According to PET-OMat-S (machine-learned potential), KLaFeTaO6 in F-43m, No. 216 has a unit cell volume (40 atoms) of 496.4 Å³.
According to rigid-ion Morse (force field), BaGe2O5 in P-1, No. 2 has a unit cell volume (16 atoms) of 199.5 Å³.
At the PBEsol level, AgZn2AlO4 (silver zinc aluminum oxide) in Fmm2, No. 42 (remark: doubtful: it relaxed to a cell whose proportions differ from the given one's by over 8%) shows a unit cell volume of 386.7 Å³ and a number of atoms in the cell of 32.
At the r2SCAN level, BaLa2O4 in Pnma shows a cell volume V of 502.0 Å³, a number of atoms in the cell of 28 and a volume per atom of 17.93 Å³.
At the PBEsol level, TiMo2In2C2 (titanium molybdenum indium carbide) in P63/mmc, No. 194 shows a conventional cell volume of 198.7 Å³ and a number of atoms in the cell of 14.
According to PET-OMat-S (machine-learned potential), L10 CoPt has a conventional cell volume (2 atoms) of 26.89 Å³ and a volume per atom of 13.44 Å³.
According to r2SCAN+rVV10, Er2CS in R-3m has a unit cell volume (hexagonal axes) of 216.2 Å³ and a number of formula units Z of 3.
According to SevenNet-l3i5 (machine-learned potential), TaNb2Ti2N5 (tantalum niobium titanium nitride) in P3m1, No. 156 has a unit cell volume (Z = 1) of 106.6 Å³.